Simulation summary

[r2SCAN+rVV10] Cd2Cs2Po2S (C2/m): electrons per atom (filled shells, Cs 5p) = 6.0, band centre from the valence band top (filled shells, Cs 5p) = -8.25 eV, electrons per atom (filled shells, Cd 4d) = 10, band centre from the valence band top (filled shells, Cd 4d) = -8.22 eV, electrons per atom (filled shells, Po 6p) = 5.1, band centre from the valence band top (filled shells, Po 6p) = -1.40 eV
[r2SCAN] Sn3Ru4Sc (I4/mmm), Mössbauer signal from 99Ru nuclei: isomer shift against Ru metal (Ru) = -0.68 mm/s, quadrupole coupling (Ru) = 0.07 mm/s, field gradient Vzz (Ru) = 0.90 ×10²¹ V/m², field gradient's asymmetry (Ru) = 0.07
[r2SCAN+rVV10] Al2CaO4 (P21/m): bulk modulus = 173 GPa
[r2SCAN] Y5Si2Sb (I4/mcm): states at Fermi level with spin-orbit coupling = 0.71 per eV per atom
[r2SCAN] Al2RuSc3 (P4/mmm): volume = 18 Å³ per atom
[r2SCAN] GdCuS2 (P21/c): rms displacement at 298 K (S, a) = 0.086 Å, rms displacement at 298 K (S, b) = 0.081 Å, rms displacement at 298 K (S, c) = 0.084 Å
[r2SCAN] YPt5Si2 (Immm): absorption of a small sphere in water (400 to 700 nm) = 16 μm²/μm³, absorption of a small sphere in water (700 to 1350 nm) = 4.9 μm²/μm³
[DD-RSH-CAM with spin-orbit coupling] InSiTe3 (R-3): calculated band gap = 1.2 eV